Calculated properties

| crystal | space group | theory | result |
|---|---|---|---|
| Hf2WAl3 intermetallic | R-3m | HISS | volume of the unit cell (hexagonal axes, 18 atoms) 312.4 Å³ |
| O4 Si1 Sn1 | P2 | PBEsol | volume of the unit cell (18 atoms) 267.1 Å³ |
| scandium indium yttrium nitride (Sc3InY2N6) | P3m1 | PET-OMAD-S (machine-learned potential) | volume of the unit cell 148.8 Å³; number of atoms in the cell 12; volume per atom 12.40 Å³ |
| lanthanum iron cobalt oxide (La4FeCoO8) | Cmmm | PBE+U | volume of the unit cell (Z = 2) 390.0 Å³; volume per atom 13.93 Å³ |
| wulfenite (PbMoO4) | - | rev-vdW-DF2 | volume of the unit cell (Z = 4) 361.9 Å³ |
| cadmium mercury zinc sulfide (CdHgZn3S5) | R3m | PET-OMAD-S (machine-learned potential) | volume of the unit cell (hexagonal axes) 642.7 Å³; number of formula units Z 3 |
| sodium zinc phosphide (NaZnP) | F-43m | PBE | volume of the unit cell 231.5 Å³; number of atoms in the cell 12 |
| L12 TiRh3 | - | r²SCAN | volume of the unit cell 55.97 Å³; number of formula units Z 1 |
| TaNbCu3In3 intermetallic | P4mm | PBEsol | volume of the unit cell (8 atoms) 134.3 Å³ |
| C1 Ge2 Pb1 Si2 | P3m1 | PBEsol | volume of the unit cell 109.0 Å³; number of formula units Z 1; volume per atom 18.17 Å³ |
| strontium hafnium oxide (SrHf2O5) | P1 | r²SCAN | volume of the unit cell (80 atoms) 1101 Å³; volume per atom 13.76 Å³ |
| C1 Cr2 N2 Nb1 | P3m1 | PBEsol | volume of the unit cell (Z = 1) 53.88 Å³; volume per atom 8.981 Å³ |
| W2IrRu intermetallic | Cmmm | BLYP | volume of the unit cell 125.6 Å³; number of atoms in the cell 8 |
| Ag2 Se3 Si1 | Cmc2_1 | PET-OMAD-S (machine-learned potential) | volume of the unit cell (Z = 4) 573.8 Å³ |
| Br1 Pb2 Sb1 | P3m1 | r²SCAN | volume of the unit cell 154.0 Å³; number of formula units Z 1 |
| iron sulfide (FeS) | P4_2/mnm | r²SCAN | volume of the unit cell 150.7 Å³; number of atoms in the cell 8; volume per atom 18.84 Å³ |
| copper zinc tin sulfide (Cu2ZnSnS4) | Pmc2_1 | r²SCAN | volume of the unit cell 318.8 Å³; number of formula units Z 2; volume per atom 19.92 Å³ |
| tantalum tungsten molybdenum silicide (TaWMoSi6) | Fmm2 | PBEsol | volume of the unit cell 494.0 Å³; number of atoms in the cell 36 |
| lead tin telluride (PbSn5Te6) | C2/m | WC | volume of the unit cell 768.5 Å³; number of atoms in the cell 24 |
| calcium selenide (Ca2Se3) | I4_1md | HSE06 | volume of the unit cell 498.9 Å³; number of formula units Z 4 |
| TaW2Mo2 intermetallic | R-3m | PET-OMat-S (machine-learned potential) | volume of the unit cell (hexagonal axes) 245.4 Å³; number of atoms in the cell 15 |
| Mg3CdB8 | P6/mmm | SevenNet-0 (machine-learned potential) | volume of the unit cell 120.6 Å³; number of atoms in the cell 12 |
| Ni3Pd3Sn2 intermetallic | Pm | PBE | volume of the unit cell (Z = 1) 118.6 Å³ |
| copper zinc oxide (CuZnO2) | P3m1 | r²SCAN | volume of the unit cell (Z = 3) 138.2 Å³; volume per atom 11.52 Å³ |
| NiBi2 intermetallic | C2/m | r²SCAN+rVV10 | volume of the unit cell (Z = 4) 281.2 Å³; volume per atom 23.43 Å³ |
| Br1 C1 Cu1 O1 | Pmn2_1 | PET-OMAD-S+D3(BJ) (machine-learned potential) | volume of the unit cell 147.2 Å³; number of atoms in the cell 8 |
| Mo2Pt9Zn intermetallic | P4/mmm | r²SCAN | volume of the unit cell (Z = 1) 181.9 Å³ |
| C17H11Cl2CuHgN5 | P-1 | r²SCAN+rVV10 | volume of the unit cell 876.2 Å³; number of formula units Z 2 |
| Hf3TaN | Pm-3m | PBEsol | volume of the unit cell (Z = 1) 85.50 Å³ |
| F1 La2 O2 | P4/nmm | r²SCAN+rVV10 | volume of the unit cell (Z = 2) 200.7 Å³ |
| O7 P2 Re1 | R-3 | r²SCAN | volume of the unit cell (hexagonal axes) 410.4 Å³; number of formula units Z 3 |
| TiPtCoCu intermetallic | P2_1/m | EAM (force field) | volume of the unit cell (Z = 2) 107.7 Å³ |